Ca2FeRu3Si2P2 in C2 / DFT-r2SCAN / volume of the unit cell (Z = 2) 318.7 Å³ / volume per atom 15.93 Å³
Co8SiGe3 in Imm2 / DFT (LDA) / volume of the unit cell (24 atoms) 257.2 Å³
La2PtAu in Amm2 / DFT-r2SCAN / volume of the unit cell 211.8 Å³ / number of atoms in the cell 8
ScW2 in Fd-3m / DFT-r2SCAN / volume of the unit cell (24 atoms) 441.4 Å³ / volume per atom 18.39 Å³
NiW2 in Fm-3m / DFT-PBEsol / volume of the unit cell (12 atoms) 186.6 Å³
CdAlSbSe in R3m / DFT-HSE06 / volume of the unit cell (hexagonal axes) 348.5 Å³ / number of atoms in the cell 12
orthorhombic Ba2In2O5 / DFT-r2SCAN / volume of the unit cell (36 atoms) 613.4 Å³
Hg2STe in I-42d / DFT-r2SCAN / volume of the unit cell 488.7 Å³ / number of atoms in the cell 16
La2SbSe in R-3m / DFT-PBEsol / volume of the unit cell (hexagonal axes, Z = 3) 364.8 Å³
KBO2 in R-3c / revPBE+D3 / volume of the unit cell (hexagonal axes, Z = 18) 1046 Å³
SrNb3O6 in R3m / SevenNet-0 (machine-learned potential) / volume of the unit cell (hexagonal axes, Z = 3) 374.0 Å³ / volume per atom 12.47 Å³
SnGeS2Se2 in P1 / MACE-MPA-0+D3(BJ) (machine-learned potential) / volume of the unit cell 134.7 Å³ / number of atoms in the cell 6
Ba8Sr23IrO32 in Pmmm / PBE0 / volume of the unit cell 1160 Å³ / number of formula units Z 1
Ir6Cd3Al2Ga in Cmmm / DFT-r2SCAN / volume of the unit cell (Z = 2) 360.8 Å³
Li3CaReN3 in R-3 / DFT-r2SCAN / volume of the unit cell (hexagonal axes, 48 atoms) 555.4 Å³
zinc-blende GaAs in F-43m / DFT-r2SCAN / volume of the unit cell 182.3 Å³ / number of formula units Z 4
LiZnPO4 in Pna21 / DFT-r2SCAN / volume of the unit cell 330.1 Å³ / number of atoms in the cell 28 / volume per atom 11.79 Å³
NaLi2LaP2 in P-3m1 / SCAN / volume of the unit cell 114.9 Å³ / number of formula units Z 1
TaAgInSn in Pmmm / PET-OMAD-S (machine-learned potential) / volume of the unit cell (Z = 1) 76.65 Å³
CoPt3 in R-3m / MEAM (force field) / volume of the unit cell (hexagonal axes, Z = 3) 172.3 Å³
WMoTiC3 in P-6 / DFT-PBEsol / volume of the unit cell (Z = 1) 61.72 Å³
PbHgF4 in Pmc21 / optB86b-vdW / volume of the unit cell 174.7 Å³ / number of formula units Z 2 / volume per atom 14.56 Å³
Si3C in P3m1 / Tersoff (force field) / volume of the unit cell 182.0 Å³ / number of formula units Z 3 / volume per atom 15.17 Å³
MgZn2O3 in Immm / DFT-PBEsol / volume of the unit cell (Z = 2) 115.1 Å³
SbAsS2F2 in Pmn21 / optB88-vdW / volume of the unit cell (Z = 2) 212.5 Å³ / volume per atom 17.71 Å³
SbO2 in Fm-3m / SevenNet-0 (machine-learned potential) / volume of the unit cell 146.1 Å³ / number of atoms in the cell 12
CaY4As4Te in I4/m / DFT-r2SCAN / volume of the unit cell (Z = 2) 522.4 Å³
Ba3BPO7 in P63mc / DFT-r2SCAN / volume of the unit cell (Z = 2) 388.0 Å³
Ni6CoSi7 in P4/mmm / DFT-PBEsol / volume of the unit cell (Z = 1) 152.8 Å³
Hg2SiO4 in Pnma / DFT-r2SCAN / volume of the unit cell 452.2 Å³ / number of atoms in the cell 28
CsSbO2 in C2/c / DFT-PBEsol / volume of the unit cell (16 atoms) 374.7 Å³
Ga3P2As in Pmn21 / DFT-r2SCAN / volume of the unit cell 252.5 Å³ / number of atoms in the cell 12